According to r²SCAN+rVV10, Mo3Te2S4 in P3m1 has a states at the Fermi level per eV per atom of its element (Mo 4d) of 0.12, a states at the Fermi level per eV per atom of its element (Te 5s) of 0.00, a states at the Fermi level per eV per atom of its element (Te 5p) of 0.18 and a states at the Fermi level per eV per atom of its element (S 3p) of 0.010.
At the r2SCAN meta-GGA level, Mg8RhPd2 in C2/m shows a states at the Fermi level per eV per atom of its element (Rh 4d) of 0.44 and a states at the Fermi level per eV per atom of its element (Pd 4d) of 0.10.
According to r2SCAN meta-GGA, TiV2Ga3 in Cmmm has a states at the Fermi level per eV per atom of its element (Ti 3d) of 0.63, a states at the Fermi level per eV per atom of its element (V 3d) of 0.66, a states at the Fermi level per eV per atom of its element (Ga 4s) of 0.011 and a states at the Fermi level per eV per atom of its element (Ga 4p) of 0.12.
According to r2SCAN meta-GGA, beta-MoB2 has a states at the Fermi level per eV per atom of its element (Mo 4d) of 0.74 and a states at the Fermi level per eV per atom of its element (B 2p) of 0.074.
According to r2SCAN meta-GGA, Sc2RhGa3 in P6_3/mmc has a states at the Fermi level per eV per atom of its element (Sc 3d) of 0.42, a states at the Fermi level per eV per atom of its element (Rh 4d) of 0.25, a states at the Fermi level per eV per atom of its element (Ga 4s) of 0.011 and a states at the Fermi level per eV per atom of its element (Ga 4p) of 0.085.
According to r2SCAN meta-GGA, ScHf2Rh in Immm has a states at the Fermi level per eV per atom of its element (Sc 3d) of 0.48, a states at the Fermi level per eV per atom of its element (Hf 5d) of 0.63 and a states at the Fermi level per eV per atom of its element (Rh 4d) of 0.32.
According to r2SCAN meta-GGA, Ta3V2Ru in P4/mmm has a states at the Fermi level per eV per atom of its element (Ta 5d) of 0.55, a states at the Fermi level per eV per atom of its element (V 3d) of 1.28 and a states at the Fermi level per eV per atom of its element (Ru 4d) of 0.29.
According to r2SCAN meta-GGA, Ca6MgPd2 in Immm has a states at the Fermi level per eV per atom of its element (Ca 3d) of 0.57 and a states at the Fermi level per eV per atom of its element (Pd 4d) of 0.093.